Calculated properties

With r2SCAN+rVV10, we obtain for AuTcBr6 (C2/m) a minimum technetium–bromine bond distance d_min of 2.47 angstrom and a minimum gold–bromine bond distance d_min of 2.59 angstrom.
With r2SCAN+rVV10, we obtain for RbBaMnS4 (P21/m) a minimum manganese–sulfur bond distance d_min of 2.09 angstrom, a minimum barium–sulfur bond distance d_min of 3.13 angstrom and a minimum rubidium–sulfur bond distance d_min of 3.40 angstrom.
With r2SCAN+U, we obtain for BaMn₂CmO₆ (P4/mmm, #123) a minimum manganese–oxygen bond distance d_min of 1.91 angstrom, a d_NN(Cm–O) of 2.62 angstrom and a minimum barium–oxygen bond distance d_min of 2.75 angstrom.
Calculations on Sc2MgIr5B2 (P4/mbm) with r2SCAN yield a minimum iridium–boron bond distance d_min of 2.17 angstrom, a minimum scandium–boron bond distance d_min of 2.64 angstrom and a minimum magnesium–iridium bond distance d_min of 2.66 angstrom.
Calculations on PdAgF₄ (C2/c, #15) with r2SCAN yield a minimum palladium–fluorine bond distance d_min of 1.95 angstrom and a minimum silver–fluorine bond distance d_min of 2.31 angstrom.
Calculations on PaCuTlS₄ (P2₁/m, #11) with r2SCAN yield a minimum copper–sulfur bond distance d_min of 2.25 angstrom, a minimum protactinium–sulfur bond distance d_min of 2.59 angstrom and a minimum thallium–sulfur bond distance d_min of 3.11 angstrom.
With r2SCAN, we obtain for Mg2InPaO6 (R3) a minimum magnesium–oxygen bond distance d_min of 2.04 angstrom, a minimum indium–oxygen bond distance d_min of 2.15 angstrom and a minimum protactinium–oxygen bond distance d_min of 2.16 angstrom.
With r2SCAN, we obtain for Au₃Ni₈Zr (R3m, #160) a first-neighbor distance r(Ni–Ni) of 2.38 angstrom, a minimum nickel–gold bond distance d_min of 2.78 angstrom and a minimum zirconium–nickel bond distance d_min of 2.80 angstrom.
Calculations on Cr3Co3B4 (Amm2) with r2SCAN yield a first-neighbor distance r(B–B) of 1.77 angstrom, a minimum cobalt–boron bond distance d_min of 2.06 angstrom and a minimum chromium–boron bond distance d_min of 2.21 angstrom.
Calculations on CuCs₂Br₇ (I4/mmm, #139) with r2SCAN+rVV10 yield a minimum copper–bromine bond distance d_min of 2.34 angstrom, a first-neighbor distance r(Br–Br) of 2.54 angstrom and a minimum cesium–bromine bond distance d_min of 3.92 angstrom.
With r2SCAN+U, we obtain for La2CoFeO6 (Fm-3m) a minimum cobalt–oxygen bond distance d_min of 1.89 angstrom, a minimum iron–oxygen bond distance d_min of 1.96 angstrom and a minimum lanthanum–oxygen bond distance d_min of 2.72 angstrom.
With r2SCAN+U, we obtain for NbCoSrO₅ (C2/c, #15) a minimum cobalt–oxygen bond distance d_min of 1.85 angstrom, a minimum niobium–oxygen bond distance d_min of 1.96 angstrom and a minimum strontium–oxygen bond distance d_min of 2.49 angstrom.
Calculations on Na14Mn2O9 (P-3) with r2SCAN+U yield a minimum manganese–oxygen bond distance d_min of 2.08 angstrom and a minimum sodium–oxygen bond distance d_min of 2.30 angstrom.
Calculations on Ti₇P₂S₂ (Imm2, #44) with r2SCAN yield a minimum titanium–sulfur bond distance d_min of 2.39 angstrom and a minimum titanium–phosphorus bond distance d_min of 2.45 angstrom.
With r2SCAN, we obtain for Co5Sn7 (I4mm) a minimum cobalt–tin bond distance d_min of 2.50 angstrom.
Calculations on GdRb₂F₅ (Pnma, #62) with r2SCAN yield a minimum gadolinium–fluorine bond distance d_min of 2.22 angstrom and a minimum rubidium–fluorine bond distance d_min of 2.77 angstrom.
Calculations on ZnPd₃Sr₂Sb₄ (P4̄m2, #115) with r2SCAN yield a minimum palladium–antimony bond distance d_min of 2.65 angstrom, a minimum zinc–antimony bond distance d_min of 2.75 angstrom and a minimum strontium–antimony bond distance d_min of 3.50 angstrom.
With r2SCAN, we obtain for antiperovskite Fe3SnN (Pm-3m) a minimum iron–nitrogen bond distance d_min of 1.96 angstrom and a minimum iron–tin bond distance d_min of 2.77 angstrom.
With r2SCAN, we obtain for rocksalt vanadium(III) nitride a minimum vanadium–nitrogen bond distance d_min of 2.07 angstrom.
Calculations on PaY₃Rb₃Se₈ (R3̄m, #166) with r2SCAN+rVV10 yield a minimum protactinium–selenium bond distance d_min of 2.88 angstrom, a minimum yttrium–selenium bond distance d_min of 2.88 angstrom and a minimum rubidium–selenium bond distance d_min of 3.42 angstrom.
With r2SCAN+U+rVV10, we obtain for Fe₂HgBr₈ (C2/m, #12) a minimum iron–bromine bond distance d_min of 2.30 angstrom and a minimum mercury–bromine bond distance d_min of 2.80 angstrom.
Calculations on Au₂PdNi (P4/mmm, #123) with r2SCAN yield a minimum nickel–gold bond distance d_min of 2.64 angstrom and a minimum palladium–gold bond distance d_min of 2.82 angstrom.
Calculations on ZnBF₅ (C2/c, #15) with r2SCAN yield a minimum boron–fluorine bond distance d_min of 1.40 angstrom and a minimum zinc–fluorine bond distance d_min of 1.88 angstrom.
Calculations on Co₃Ta₂Si (P6₃/mmc, #194) with r2SCAN yield a minimum cobalt–silicon bond distance d_min of 2.34 angstrom and a minimum tantalum–cobalt bond distance d_min of 2.69 angstrom.
Calculations on IrBa₃O₆ (C2/m, #12) with r2SCAN yield a minimum iridium–oxygen bond distance d_min of 1.94 angstrom and a minimum barium–oxygen bond distance d_min of 2.55 angstrom.
Calculations on Li2Ti2CoRhSn2 (P-4m2) with r2SCAN yield a minimum cobalt–tin bond distance d_min of 2.64 angstrom, a minimum lithium–tin bond distance d_min of 2.64 angstrom, a minimum lithium–titanium bond distance d_min of 2.65 angstrom and a minimum titanium–rhodium bond distance d_min of 2.69 angstrom.
With r2SCAN, we obtain for Rh₆NiW (C2/m, #12) a first-neighbor distance r(Rh–Rh) of 2.66 angstrom, a minimum nickel–rhodium bond distance d_min of 2.67 angstrom and a minimum tungsten–rhodium bond distance d_min of 2.68 angstrom.
Calculations on Na3AsSe3 (P213) with r2SCAN+rVV10 yield a minimum arsenic–selenium bond distance d_min of 2.41 angstrom and a minimum sodium–selenium bond distance d_min of 2.94 angstrom.
Calculations on Ir₃FeTi₄ (I4/mmm, #139) with r2SCAN yield a minimum titanium–iron bond distance d_min of 2.64 angstrom and a minimum titanium–iridium bond distance d_min of 2.64 angstrom.
Calculations on VCuTe₂ (P2₁/m, #11) with r2SCAN yield a first-neighbor distance r(Cu–Cu) of 2.58 angstrom, a minimum copper–tellurium bond distance d_min of 2.60 angstrom and a minimum vanadium–tellurium bond distance d_min of 2.68 angstrom.
Calculations on C₂₁H₂₅NO₆ (P1, #1) with r2SCAN+rVV10 yield a minimum hydrogen–nitrogen bond distance d_min of 1.02 angstrom, a minimum carbon–hydrogen bond distance d_min of 1.08 angstrom, a minimum carbon–oxygen bond distance d_min of 1.21 angstrom and a first-neighbor distance r(C–C) of 1.37 angstrom.
With r2SCAN, we obtain for SnIn₂Y (I4̄m2, #119) a minimum indium–tin bond distance d_min of 3.16 angstrom and a minimum yttrium–indium bond distance d_min of 3.16 angstrom.